* WMo3Cr4 in Pmmm: DFT (r2SCAN) occupation n_5d per W atom 4.9, barycentre of the filled part of the W 5d band referenced to the Fermi energy -3.11 eV, occupation n_4d per Mo atom 5.2, barycentre of the filled part of the Mo 4d band referenced to the Fermi energy -3.01 eV, occupation n_3d per Cr atom 5.1, barycentre of the filled part of the Cr 3d band referenced to the Fermi energy -2.34 eV
* Be2GeSiAs4 in I-4: hybrid DFT (HSE06) calculated direct band gap 1.71 eV, calculated band gap with SOC 1.14 eV, calculated density 4.51 g cm⁻³, E_compound − E_competing phases 1 meV per atom
* Ga4Al3P3Sb4 in R3m: DFT (LDA) (remark: doubtful: it includes the strain energy of another functional's geometry) ΔEf -0.19 eV atom⁻¹
* Ca5In3 in I4/mcm: DFT (r2SCAN) volume per atom 32.9 Å³ per atom
* Rb2PuCl6 in Fm-3m: HSEsol calculated direct band gap 3.21 eV, calculated band gap with SOC 3.37 eV, calculated density 3.79 g cm⁻³, E_compound − E_competing phases -25 meV per atom
* α-MnMoO4-type CrVO4 in C2/m: r²SCAN+U b-axis hole effective mass 4.5 m_e, hole effective mass at 2° from the a axis 34 m_e
* PdPtIn in P21/m: DFT (r2SCAN) ωp 6.32 eV, RMS Fermi velocity 8.04 ×10⁵ m/s, ρ0λ product 10.2 ×10⁻¹⁶ Ω m², lowest free-carrier plasma energy 5.87 eV, ħω_p (max) 6.71 eV, product of resistivity and electron mean free path along the most favourable axis 8.82 ×10⁻¹⁶ Ω m²
* Cd3Zn2Se2Te3 in Imm2, +1% biaxial strain parallel to (010): Stillinger-Weber (force field) volume per atom 29.4 Å³ per atom
* Mg14AlSb in P-6m2: DFT (r2SCAN) ε1 at 633 nm -32, imaginary relative permittivity (2nk) at 633 nm 19
* Ga4SnS7 in Pc, at a temperature of 300 K: DFT (r2SCAN) third- to second-order force ratio F3/F2 in percent at classical thermal displacements 17, four-phonon share of heat-carrying phonon scattering in per cent 24, tunnelling contribution as a percentage of thermal conductivity 16
* LaScS3 in Pnma, at a temperature of 300 K: DFT (r2SCAN) grain-interior phonon thermal conductivity parallel to a at 100 nm grain size 1.9 W m⁻¹ K⁻¹, intragranular κ_lat along the b axis (grain size 100 nm) 1.9 W m⁻¹ K⁻¹, intragranular κ_lat along the c axis (grain size 100 nm) 1.5 W m⁻¹ K⁻¹
* Zr9V4S in Cmcm: DFT (r2SCAN) phonon cutoff frequency 312 cm^-1, DOS-weighted average phonon frequency ωav 150 cm^-1, Debye characteristic temperature from the first moment of the phonon spectrum 289 K, max. phononic bandgap width 59 cm^-1, vibrational zero-point energy 28.0 meV per atom, constant-volume specific heat capacity at 298 K 0.315 kJ/(kg K)